Simulation summary

| Crystal | Space group | Method | Result |
|---|---|---|---|
| Rb₃AsTeS₃ | Pnma | hybrid DFT (HSE06) | unit cell volume (32 atoms) 1172 Å³; volume per atom 36.63 Å³ |
| Zn₂AlO₂(AsO₄) | Cm | r²SCAN+rVV10 | cell volume V (160 atoms) 1638 Å³; volume per atom 10.24 Å³ |